Calculated properties

When n-type conduction in tetragonal Au<sub>2</sub>O<sub>4</sub>Sr (#88) is calculated with HSE06+SOC, the Seebeck coefficient at 600 K (doping 1e+18 per cm³) is -722 μV/K, the Seebeck coefficient at 600 K (doping 1e+19 per cm³) is -524 μV/K, the Seebeck coefficient at 600 K (doping 1e+20 per cm³) is -326 μV/K and the Seebeck coefficient at 600 K (doping 1e+21 per cm³) is -135 μV/K. We ran HSE06+SOC on n-type conduction in rhombohedral pyrochlore La<sub>3</sub>O<sub>14</sub>Sb<sub>3</sub>Zn<sub>2</sub> and found that its Seebeck coefficient at 600 K (doping 1e+18 per cm³) is -456 μV/K, its Seebeck coefficient at 600 K (doping 1e+19 per cm³) is -262 μV/K and its Seebeck coefficient at 600 K (doping 1e+20 per cm³) is -99 μV/K. We ran r2SCAN+SOC on hole transport in orthorhombic lutetium tritelluride (#63) (remark: The undoped crystal's own electrons and holes change the coefficient by 10 μV/K or more up to 10²⁰ per cm³ at 300 K, up to 10²¹ at 600 K and up to 10²¹ at 900 K, and the second set's often at heavier doping and lower temperature too. Those values, of which some even have their sign reversed, hang on the overlap, and on giving electrons and holes the same relaxation time. r2SCAN can close a real gap) and found that its Seebeck coefficient at 600 K (doping 1e+18 per cm³) is -7 μV/K, its Seebeck coefficient at 600 K (doping 1e+19 per cm³) is -7 μV/K, its Seebeck coefficient at 600 K (doping 1e+20 per cm³) is -7 μV/K and its Seebeck coefficient at 600 K (doping 1e+21 per cm³) is -9 μV/K. When hole transport in tetragonal CsF<sub>5</sub>PdRb<sub>2</sub> (#127) is calculated with HSE06+SOC (remark: The holes are so heavy that they may hop rather than move in bands, which the calculation assumes), the Seebeck coefficient at 600 K (doping 1e+18 per cm³) is 840 μV/K, the Seebeck coefficient at 600 K (doping 1e+19 per cm³) is 642 μV/K, the Seebeck coefficient at 600 K (doping 1e+20 per cm³) is 443 μV/K and the Seebeck coefficient at 600 K (doping 1e+21 per cm³) is 243 μV/K. We ran r2SCAN+SOC on electrons in Ca4AsNSe (I4mm) and found that its Seebeck coefficient at 600 K (doping 1e+18 per cm³) is -486 μV/K, its Seebeck coefficient at 600 K (doping 1e+19 per cm³) is -291 μV/K and its Seebeck coefficient at 600 K (doping 1e+20 per cm³) is -121 μV/K. We ran HSE06+SOC on hole transport in antifluorite magnesium plumbide and found that its Seebeck coefficient at 600 K (doping 1e+18 per cm³) is -72 μV/K, its Seebeck coefficient at 600 K (doping 1e+19 per cm³) is -69 μV/K, its Seebeck coefficient at 600 K (doping 1e+20 per cm³) is -36 μV/K and its Seebeck coefficient at 600 K (doping 1e+21 per cm³) is 37 μV/K. We ran r2SCAN+SOC on electrons in La2N2Se (C2/c) (remark: The undoped crystal's own electrons and holes change the coefficient by 10 μV/K or more up to 10¹⁹ per cm³ at 900 K, and the second set's often at heavier doping and lower temperature too. Those values hang on the gap, and on giving electrons and holes the same relaxation time. r2SCAN usually makes a gap too narrow. HSE06 gives these bands a gap of 1.28 eV) and found that its Seebeck coefficient at 600 K (doping 1e+18 per cm³) is -634 μV/K, its Seebeck coefficient at 600 K (doping 1e+19 per cm³) is -442 μV/K, its Seebeck coefficient at 600 K (doping 1e+20 per cm³) is -272 μV/K and its Seebeck coefficient at 600 K (doping 1e+21 per cm³) is -137 μV/K. When n-type conduction in rhombohedral lanthanum tungsten nitride (#161) is calculated with r2SCAN+SOC (remark: The undoped crystal's own electrons and holes change the coefficient by 10 μV/K or more up to 10¹⁸ per cm³ at 900 K, and the second set's often at heavier doping and lower temperature too. Those values hang on the gap, and on giving electrons and holes the same relaxation time. r2SCAN usually makes a gap too narrow. HSE06 gives these bands a gap of 1.91 eV), the Seebeck coefficient at 600 K (doping 1e+18 per cm³) is -713 μV/K, the Seebeck coefficient at 600 K (doping 1e+19 per cm³) is -514 μV/K, the Seebeck coefficient at 600 K (doping 1e+20 per cm³) is -317 μV/K and the Seebeck coefficient at 600 K (doping 1e+21 per cm³) is -130 μV/K.